{"formula": "Cu4 K1 P3", "sg": "R3̄m", "xc": "SCAN+rVV10", "DOS within ~0.2 eV of EF [states/eV per atom]": 0.430}
{"formula": "marcasite ruthenium diphosphide", "case": "N_{P} center, growth conditions most conducive to defect formation", "xc": "r2SCAN with HSE06 band edges", "remark": "further charges may be stable", "formation energy (charge 0, Fermi level at VBM) [eV]": 2.66, "formation energy (charge -1, Fermi level at VBM) [eV]": 4.24, "formation energy (charge -2, Fermi level at VBM) [eV]": 5.59}
{"formula": "Ni3 Y2", "sg": "Cmce", "xc": "r2SCAN meta-GGA", "density of states at the Fermi energy [per eV per atom]": 0.64}
{"formula": "Ni1 Sc2", "sg": "Pnma", "xc": "r2SCAN meta-GGA", "Sc 3d electron count per atom (filled states)": 1.9, "centre of gravity of the occupied Sc 3d states with respect to the Fermi energy [eV]": -1.43, "Ni 3d electron count per atom (filled states)": 8.9, "centre of gravity of the occupied Ni 3d states with respect to the Fermi energy [eV]": -2.07}
{"formula": "Cd1 Mg2 O4 Zn1", "sg": "I4̄2m", "case": "V_{O} center", "xc": "r2SCAN with HSE06 band edges", "remark": "further charges may be stable", "zero-phonon line for hole capture in charge state +1 [eV]": 1.53, "reorganisation energy λ for hole capture by a centre of charge +1 [eV]": 0.94, "average phonon energy ⟨ħω⟩ for hole trapping at a defect of charge +1 [meV]": 33, "HR factor S, lower limit (h⁺ capture, charge state +1)": 28.2, "classical hole capture barrier (q = +1) [eV]": 0.09, "PL peak position for radiative hole capture by the +1 charge state [eV]": 0.59}
{"formula": "Li1 Pd1", "sg": "P6̄m2", "xc": "r2SCAN meta-GGA", "ΔEf [eV per atom]": -0.4}
{"formula": "Cr2 Ni9 Sb1", "sg": "P4/mmm", "xc": "r2SCAN meta-GGA", "unscreened intraband plasma energy [eV]": 2.65, "lowest principal unscreened plasma frequency [eV]": 2.08, "lowest plasmon energy [eV]": 14.75, "localized surface plasmon resonance quality factor −ε1/ε2 at 633 nm": 0.33, "solar absorptivity of the opaque material [%]": 35, "daylight transmittance of a 10 nm film [%]": 17}
{"formula": "SrHgO2", "sg": "R-3m", "xc": "r2SCAN meta-GGA", "Fröhlich coupling constant α for electrons": 2.03, "e⁻ polaron binding energy [meV]": 91, "polaron mass for electrons [m_e]": 0.90, "hole Fröhlich parameter αh": 3.25, "hole-polaron binding energy Eb [meV]": 148, "hole effective mass including the polaron correction [m_e]": 3.7}
{"formula": "Hf2Nb5VS12", "sg": "P1", "xc": "MACE-MPA-0 (machine-learned potential)", "ΘD (elastic) [K]": 290.1}
{"formula": "Ga5 Ir6 Zr1", "sg": "Cmmm", "xc": "r2SCAN meta-GGA", "unscreened intraband plasma energy [eV]": 4.84, "lowest principal unscreened plasma frequency [eV]": 3.95, "lowest plasmon energy [eV]": 20.08, "solar absorptivity of the opaque material [%]": 46, "daylight transmittance of a 10 nm film [%]": 28, "spectral width of the indefinite-permittivity range [eV]": 0.00}
{"formula": "Fe2Co5", "sg": "C2/m", "xc": "r2SCAN meta-GGA", "D_calc [g/cm^3]": 8.61, "energy above the lowest-energy combination of other phases [meV per atom]": 10, "cohesive energy per atom [eV per atom]": 4.81, "density of states at the Fermi level [per eV per atom]": 0.70}
{"formula": "rock-salt zirconium(IV) carbide", "experiment": "formation enthalpy = -196.6 kJ/mol (B1, 298 K)", "xc": "rev-vdW-DF2", "ΔEf [eV per atom]": -1.0}